{"formula": "WGe2/Cd2SeTe (001) contact", "xc": "r2SCAN with HSE06 band edges", "remark": "this method failed a lab check: a barrier's change between two contacts on one III–V crystal; this method failed a lab check: a barrier's change between two nitrides or other such compounds on Si or Ge", "Schottky barrier height for electrons [eV]": -0.112, "Schottky barrier height for holes [eV]": 1.21}